Calculated properties

We ran r2SCAN+U on Sr$_{6}$BiFe(BO$_{3}$)$_{6}$ (R$\bar{3}$, No. 148) and found that its magnitude of the Bi quadrupole coupling constant is 73.9 MHz, its highest-frequency Bi NQR line is 12.3 MHz, its V$_{zz}$(Fe) is 1.35 ×10²¹ V/m², its iron electric field gradient (EFG) asymmetry parameter is 0.00, its V$_{zz}$(B) is 3.10 ×10²¹ V/m² and its boron electric field gradient (EFG) asymmetry parameter is 0.21.

When Cu$_{3}$Mo$_{2}$O$_{8}$(OH)$_{2}$ (P2$_{1}$/c, No. 14) is calculated with r2SCAN+U, the magnitude of the H quadrupole coupling constant is 0.256 MHz and the highest-frequency H NQR line is 0.193 MHz.

When Pd$_{2}$HfSb (P4/mmm, No. 123) is calculated with DFT-r2SCAN, the magnitude of the Hf quadrupole coupling constant is 299 MHz, the highest-frequency Hf NQR line is 64.1 MHz, the V$_{zz}$(Sb) is -28.0 ×10²¹ V/m², the antimony electric field gradient (EFG) asymmetry parameter is 0.00, the magnitude of the Sb quadrupole coupling constant is 368 MHz and the highest-frequency Sb NQR line is 110 MHz.

When TlSrMnBr$_{6}$ (P$\bar{3}$, No. 147) is calculated with r2SCAN+U+rVV10, the magnitude of the Mn quadrupole coupling constant is 21.4 MHz and the highest-frequency Mn NQR line is 6.41 MHz.

We ran DFT-r2SCAN on ZrAu$_{6}$Zn (C2/m, No. 12) and found that its magnitude of the Zn quadrupole coupling constant is 8.38 MHz and its highest-frequency Zn NQR line is 2.46 MHz.

We ran r2SCAN+U on CoScF$_{5}$ (C2/c, No. 15) and found that its magnitude of the Sc quadrupole coupling constant is 21.9 MHz and its highest-frequency Sc NQR line is 4.64 MHz.

We ran r2SCAN+rVV10 on NaLiHgBr$_{4}$ (Imma, No. 74) and found that its magnitude of the Li quadrupole coupling constant is 0.031 MHz and its highest-frequency Li NQR line is 0.017 MHz.

When La$_{4}$Sb$_{2}$AsN$_{2}$ (C2/m, No. 12) is calculated with r2SCAN+rVV10, the magnitude of the As quadrupole coupling constant is 38.7 MHz, the highest-frequency As NQR line is 21.3 MHz, the V$_{zz}$(N) is -1.18 ×10²¹ V/m², the nitrogen electric field gradient (EFG) asymmetry parameter is 0.29, the magnitude of the N quadrupole coupling constant is 0.582 MHz and the highest-frequency N NQR line is 0.479 MHz.

We ran DFT-r2SCAN on HfNiIr$_{2}$ (P4/mmm, No. 123) and found that its magnitude of the Ni quadrupole coupling constant is 6.68 MHz and its highest-frequency Ni NQR line is 3.34 MHz.

When Mg$_{2}$HfAl$_{5}$ (I4/mmm, No. 139) is calculated with DFT-r2SCAN, the magnitude of the Hf quadrupole coupling constant is 677 MHz and the highest-frequency Hf NQR line is 145 MHz.

When InVBr4 (C2/m) is calculated with r2SCAN+U+rVV10, the magnitude of the V quadrupole coupling constant is 0.598 MHz and the highest-frequency V NQR line is 0.117 MHz.

We ran DFT-r2SCAN on NiPd4ZnGa2 (P4/mmm) and found that its magnitude of the Zn quadrupole coupling constant is 3.01 MHz and its highest-frequency Zn NQR line is 0.902 MHz.